Simulation summary

Hf2Ru3Al (P4/mmm) | DFT (r2SCAN) | unscreened plasma energy of free electrons 5.02 eV | least unscreened plasma energy over polarisations 4.75 eV | lowest plasmon 16.46 eV | sunlight absorbed by an opaque piece 50 % | daylight through a 10 nm film 23 % | width of hyperbolic range 0.00 eV